crystal; space group; theory; result
ZrAuSn2; P4/nmm; r2SCAN meta-GGA; "E above hull 59 meV atom⁻¹; cohesive energy (E_coh) 4.28 eV per atom; electronic DOS g(E_F) 0.46 per eV per atom; γ_bare 4.36 mJ/(mol K²); mass per unit volume 10.15 g cm⁻³; SOC-corrected formation energy -0.379 eV per atom"
HfZrZn4; F-43m; r2SCAN meta-GGA; "E above hull 2 meV atom⁻¹; cohesive energy (E_coh) 3.32 eV per atom; electronic DOS g(E_F) 0.44 per eV per atom; γ_bare 6.24 mJ/(mol K²); mass per unit volume 8.99 g cm⁻³; SOC-corrected formation energy -0.329 eV per atom"
Sr2Pd6GeBi; C2/m; r2SCAN meta-GGA; "E above hull 74 meV atom⁻¹; cohesive energy (E_coh) 4.00 eV per atom; electronic DOS g(E_F) 0.42 per eV per atom; γ_bare 9.8 mJ/(mol K²); mass per unit volume 8.15 g cm⁻³; SOC-corrected formation energy -0.554 eV per atom"
Eu5Cd2Sb5O; Cmcm; r²SCAN+rVV10; "E above hull 0.0 meV atom⁻¹; cohesive energy (E_coh) 3.75 eV per atom; electronic DOS g(E_F) 0.75 per eV per atom; γ_bare 23.0 mJ/(mol K²); mass per unit volume 7.39 g cm⁻³; SOC-corrected formation energy -1.333 eV per atom"
Ba2SrTcO6; P21/c; r2SCAN meta-GGA; "E above hull 0.0 meV atom⁻¹; cohesive energy (E_coh) 5.50 eV per atom; electronic DOS g(E_F) 0.18 per eV per atom; γ_bare 4.2 mJ/(mol K²); mass per unit volume 5.92 g cm⁻³"
Y2RuRh; P4/mmm; r2SCAN meta-GGA; "E above hull 3 meV atom⁻¹; cohesive energy (E_coh) 5.60 eV per atom; electronic DOS g(E_F) 0.47 per eV per atom; γ_bare 4.44 mJ/(mol K²); mass per unit volume 8.05 g cm⁻³"
InGe2Te3; Immm; r²SCAN+rVV10; "E above hull 91 meV atom⁻¹; cohesive energy (E_coh) 3.18 eV per atom; electronic DOS g(E_F) 0.35 per eV per atom; γ_bare 4.92 mJ/(mol K²); mass per unit volume 6.51 g cm⁻³; SOC-corrected formation energy -0.124 eV per atom"
ZrNb2AlB8; P6/mmm; r2SCAN meta-GGA; "E above hull 39 meV atom⁻¹; cohesive energy (E_coh) 6.62 eV per atom; electronic DOS g(E_F) 0.22 per eV per atom; γ_bare 6.2 mJ/(mol K²); mass per unit volume 5.79 g cm⁻³"
LaMgAgAu; F-43m; r2SCAN meta-GGA; "E above hull 59 meV atom⁻¹; cohesive energy (E_coh) 3.49 eV per atom; electronic DOS g(E_F) 0.89 per eV per atom; γ_bare 8.40 mJ/(mol K²); mass per unit volume 8.36 g cm⁻³; SOC-corrected formation energy -0.512 eV per atom"
La2Rh2PtSi3; Amm2; r2SCAN meta-GGA; "E above hull 0.0 meV atom⁻¹; cohesive energy (E_coh) 5.99 eV per atom; electronic DOS g(E_F) 0.42 per eV per atom; γ_bare 8.00 mJ/(mol K²); mass per unit volume 8.30 g cm⁻³; SOC-corrected formation energy -1.183 eV per atom"
PaIrPO; P4/nmm; r2SCAN meta-GGA; "E above hull 12 meV atom⁻¹; cohesive energy (E_coh) 7.02 eV per atom; electronic DOS g(E_F) 0.47 per eV per atom; γ_bare 4.48 mJ/(mol K²); mass per unit volume 13.09 g cm⁻³; SOC-corrected formation energy -2.092 eV per atom"
Sr3Ga2Sn3; Cmcm; r2SCAN meta-GGA; "E above hull 83 meV atom⁻¹; cohesive energy (E_coh) 3.20 eV per atom; electronic DOS g(E_F) 0.27 per eV per atom; γ_bare 5.20 mJ/(mol K²); mass per unit volume 5.38 g cm⁻³; SOC-corrected formation energy -0.594 eV per atom"